Simulation summary

Task: estimate the r2SCAN+rVV10 result for ThAsTe (P4/nmm).
Answer: distance to the convex hull 12 meV/atom, cohesive energy 5.34 eV/atom, density of states at the Fermi level 0.21 per eV per atom, band value of the electronic specific heat coefficient 1.50 mJ/(mol K²), mass per unit volume 8.80 g/cm3 and formation energy per atom including spin-orbit coupling -1.367 eV/atom

Task: estimate the r2SCAN result for CoInSb (F$\bar{4}$3m).
Answer: distance to the convex hull 196 meV/atom, cohesive energy 3.19 eV/atom, density of states at the Fermi level 0.58 per eV per atom, band value of the electronic specific heat coefficient 4.08 mJ/(mol K²), mass per unit volume 8.37 g/cm3 and formation energy per atom including spin-orbit coupling 0.029 eV/atom

Q: What does r2SCAN+rVV10 give for Na$_3$ReBr$_2$Cl$_6$ (C2/m)?
A: The distance to the convex hull is 88 meV/atom, the cohesive energy is 3.19 eV/atom, the density of states at the Fermi level is 0.27 per eV per atom, the band value of the electronic specific heat coefficient is 7.6 mJ/(mol K²), the mass per unit volume is 3.35 g/cm3 and the formation energy per atom including spin-orbit coupling is -1.332 eV/atom.

Q: What does r2SCAN give for Li$_3$Rh$_2$Al$_4$ (P$\bar{3}$m1)?
A: The distance to the convex hull is 16 meV/atom, the cohesive energy is 3.98 eV/atom, the density of states at the Fermi level is 0.37 per eV per atom, the band value of the electronic specific heat coefficient is 7.83 mJ/(mol K²) and the mass per unit volume is 4.49 g/cm3.